Simulation summary

PBE predicts that a chlorine-on-selenium substitution in tetragonal BiCuSeO in P4/nmm, no. 129 (on 1 of 8 sublattice sites) has an average bond length at the dopant site (4 nearest neighbors) of 3.213 angstrom and a relative variation of the volume per atom of 3.646 %.